Calculated properties

Task: estimate the the Boltzmann equation for a metal (r2SCAN, scaled by Ziman's formula, with PBEsol's spin-orbit correction) result for BiPd2Te2 (space group P63/mmc).
Answer: r2SCAN Ziman electron-phonon resistivity at 77 K, SOC-corrected where applicable 8.72 micro-ohm cm

Q: What does the Boltzmann equation for a metal (r2SCAN, scaled by Ziman's formula, with PBEsol's spin-orbit correction) give for Bi2ZnZr6 (space group P-62m)?
A: The r2SCAN Ziman electron-phonon resistivity at 77 K, SOC-corrected where applicable is 7.50 micro-ohm cm.

Task: estimate the the Boltzmann equation for a metal (r2SCAN, scaled by Ziman's formula, with PBEsol's spin-orbit correction) result for GaPdLu (space group Pnma).
Answer: r2SCAN Ziman electron-phonon resistivity at 77 K, SOC-corrected where applicable 7.08 micro-ohm cm